Computed values

compound & space group & functional & long-wavelength refractive index & high-frequency dielectric constant & n at 589 nm & long-wavelength birefringence & birefringence at a wavelength of 589 nm & Abbe's number \\
\hline
tetragonal Cu$_{2}$Te$_{2}$O$_{5}$Br$_{2}$ & P$\bar{4}$, tetragonal & r²SCAN shifted to the HSE06 gap & 2.09 & 4.38 & 2.19 & 0.132 & 0.149 & 12 \\